DFT results

When rock-salt BaSe (Fm-3m) is calculated with PBE, the unit cell volume is 295.0 Å³ and the number of formula units Z is 4.
When FeGeOSe (Pca2<sub>1</sub>, no. 29) is calculated with r2SCAN, the unit cell volume (16 atoms) is 305.9 Å³.
When H<sub>6</sub>InGaN<sub>2</sub>F<sub>6</sub> (Cm, no. 8) is calculated with r2SCAN, the cell volume is 315.9 Å³, the number of formula units Z is 2 and the volume per atom is 9.873 Å³.
We ran PBE on In<sub>3</sub>Al<sub>2</sub>As<sub>4</sub>P (Imm2, no. 44) and found that its volume of the conventional unit cell (20 atoms) is 527.6 Å³.
We ran PBE on GeBi2S2Te2 (Imm2) and found that its volume of the conventional unit cell is 432.5 Å³ and its number of formula units Z is 2.
When CaSiO(OH)<sub>3</sub>Cl (P3, no. 143) is calculated with r²SCAN+rVV10, the conventional cell volume (10 atoms) is 111.2 Å³ and the volume per atom is 11.12 Å³.
We ran PBEsol on YPd<sub>3</sub>Au<sub>2</sub> (Cmmm, no. 65) and found that its conventional cell volume is 218.9 Å³ and its number of formula units Z is 2.
When LaGa2 (P6/mmm) is calculated with PBE, the cell volume V (3 atoms) is 72.79 Å³.
We ran r²SCAN+rVV10 on K<sub>3</sub>Dy<sub>2</sub>BiTe<sub>6</sub> (C2/m, no. 12) and found that its volume of the unit cell (24 atoms) is 848.2 Å³.
We ran PBEsol on CaAgAs (P63/mmc) and found that its unit cell volume is 130.4 Å³, its number of formula units Z is 2 and its volume per atom is 21.74 Å³.
We ran LDA on CdCuSi<sub>2</sub>P<sub>4</sub> (I-4, no. 82) and found that its unit cell volume (Z = 2) is 301.0 Å³ and its volume per atom is 18.81 Å³.
We ran PBE+D3(BJ) on CdZnCl<sub>4</sub> (P2/m, no. 10) and found that its unit cell volume is 139.7 Å³, its number of formula units Z is 1 and its volume per atom is 23.29 Å³.
We ran SevenNet-0 (machine-learned potential) on WGaS<sub>4</sub> (C2/m, no. 12) and found that its cell volume V (24 atoms) is 485.7 Å³.
When KSr2BiO5 (Immm) is calculated with PBEsol, the volume of the conventional unit cell (Z = 2) is 303.0 Å³.
When Al<sub>3</sub>GaS<sub>4</sub>Se<sub>2</sub> (Cm, no. 8) is calculated with PET-OMat-S (machine-learned potential), the unit-cell volume (20 atoms) is 506.1 Å³.
When CrNbO4 (I-4m2) is calculated with MACE-MPA-0 (machine-learned potential), the cell volume V (12 atoms) is 150.7 Å³.
When Zr<sub>2</sub>MoN<sub>3</sub> (Immm, no. 71) is calculated with SevenNet-l3i5 (machine-learned potential), the unit cell volume (12 atoms) is 141.1 Å³ and the volume per atom is 11.76 Å³.
We ran r2SCAN on GeSiTe<sub>3</sub> (P-31m, no. 162) and found that its conventional cell volume (10 atoms) is 302.7 Å³ and its volume per atom is 30.27 Å³.
We ran LDA on fluorite-type strontium chloride (Fm-3m, no. 225) and found that its volume of the conventional unit cell (Z = 4) is 317.4 Å³.
When zinc blende ZnO is calculated with PBEsol+U, the volume of the conventional unit cell is 95.58 Å³ and the number of atoms in the cell is 8.
We ran PBEsol on B33 TiNi (Cmcm) and found that its conventional cell volume (Z = 4) is 106.3 Å³ and its volume per atom is 13.28 Å³.
We ran r2SCAN on Ca<sub>2</sub>AgIn (Fm-3m, no. 225) and found that its cell volume is 428.3 Å³ and its number of atoms in the cell is 16.
We ran LDA on AlWCo<sub>6</sub> (P4/mmm, no. 123) and found that its unit cell volume is 85.17 Å³, its number of formula units Z is 1 and its volume per atom is 10.65 Å³.
When Sn (tin) (Fm-3m, no. 225) is calculated with r²SCAN+rVV10, the unit cell volume (4 atoms) is 107.7 Å³.